{"formula": "Zr2RhIrAs2", "sg": "Pm", "xc": "r2SCAN", "convex hull distance ΔE_hull [meV per atom]": 4, "cohesion energy [eV/atom]": 6.06, "ρ [g cm⁻³]": 9.19, "DFT+SOC formation energy [eV/atom]": -1.103}
{"formula": "Co2PaO4", "sg": "Imma", "xc": "r2SCAN+U", "convex hull distance ΔE_hull [meV per atom]": 131, "ρ [g cm⁻³]": 8.63, "DFT+SOC formation energy [eV/atom]": -2.385}